First-principles data

beta-InSe in P6₃/mmc
functional: PBEsol, with HSE06's band energies
acoustic-phonon contribution to the hole resistivity, to the nearest 5%: 5 %
τ_m (holes): 26 fs
μ_h along c (tetragonal, trigonal or hexagonal): 280 cm2/V·s
full-matrix-element hole mobility along the axis where it is largest: 280 cm2/V·s
magnitude of the Seebeck coefficient at a hole concentration of 10¹⁸ cm⁻³ in that model: 400 uV/K
density of states effective mass m*_d of holes from HSE06 bands: 0.65 mₑ

zinc-blende BePo
functional: PBEsol, with HSE06's band energies
acoustic-phonon contribution to the hole resistivity, to the nearest 5%: 30 %
full-matrix-element hole mobility along the axis where it is largest: 820 cm2/V·s
magnitude of the Seebeck coefficient at a hole concentration of 10¹⁸ cm⁻³ in that model: 340 uV/K
density of states effective mass m*_d of holes from HSE06 bands: 0.46 mₑ
weighted hole mobility μ(m*_DOS/m_e)^(3/2): 260 cm2/V·s